Task: estimate the r²SCAN+rVV10 result for C7H6CuIN4 in P-1.
Answer: energy above hull 237 meV/atom, cohesive energy 4.87 eV/atom, density 2.56 g/cm³ and formation energy with spin-orbit coupling 0.017 eV/atom

Q: What does r²SCAN+rVV10 give for TlAuTc2O8 in C2/m?
A: The energy above hull is 75 meV/atom, the cohesive energy is 4.71 eV/atom, the density is 6.35 g/cm³ and the formation energy with spin-orbit coupling is -1.168 eV/atom.